When Zn3Zr4 [P6/mmm, #191] is calculated with r2SCAN meta-GGA, the K0 is 103 GPa.
We ran r2SCAN+rVV10 on Ba10Cl4FN5 [R-3m, #166] and found that its volume per atom is 26.3 A^3/atom.
When the (100) facet of double perovskite Ba2CaIrO6 is calculated with r2SCAN meta-GGA (remark: may be polar), the surface energy γ is 1.15 J/m².
When europium triperchlorate (Eu(ClO4)3) [P6_3/m, #176] is calculated with PBEsol+U, the ωLO,max is 1275 cm⁻¹.
We ran r2SCAN meta-GGA on Ca5SeS4 [C2/m] and found that its constant-volume specific heat (Cv, 298 K) is 0.568 J/g·K.
When Ge on Ga's site next to O on N's site in wurtzite GaN [P63mc] is calculated with r2SCAN meta-GGA, the metastable trap level Et − Ev (2+/+) is 2.20 eV and the metastable trap level Et − Ev (+/0) is 1.84 eV.
When AgBaLaTe3 [P2_1/m, #11] is calculated with r2SCAN+rVV10, the K0 is 35 GPa.
We ran r2SCAN meta-GGA on Al4Co2NiPd [R-3m, #166] and found that its Vzz(Co) is 0.03 ×10²¹ V/m², its Vzz(Ni) is -0.30 ×10²¹ V/m², its EFG asymmetry parameter η at the Ni site is 0.00, its absolute value of eQV_zz/h at the nickel nucleus is 1.18 MHz, its max. NQR freq. (Ni) is 0.590 MHz and its Vzz(Pd) is 0.34 ×10²¹ V/m².
We ran HSE06 hybrid DFT on the O_As–V_As complex in cubic gallium monoarsenide (remark: the host may rearrange around O_As–v_As(+2); O_As–v_As can rearrange into a lower defect; v_As can rearrange into a lower defect) and found that its E_bind (O_As• + V_As• -> (O_As–V_As)••, > 0 is attractive) is 0.40 eV.
We ran r2SCAN meta-GGA on LaMnRuSi2 [I-4m2, #119] and found that its reflectance at a wavelength of 450 nm is 46 %, its reflectance at a wavelength of 550 nm is 49 %, its reflectance at a wavelength of 633 nm is 52 % and its reflectance at a wavelength of 650 nm is 53 %.
When Cu2MoNi [P4mm, #99] is calculated with HSE06 hybrid DFT, the calculated band gap is 0.00 eV.
We ran HSE06 with spin–orbit coupling on AlGaSrTe4 [P4/nbm, #125] and found that its intrinsic a-axis conductivity per unit relaxation time (σa/τ) at T = 900 K is 0.0011 ×10¹⁸ per Ω m s and its ratio of c-axis electrical conductivity to relaxation time at 900 K without doping is 0.0016 ×10¹⁸ per Ω m s.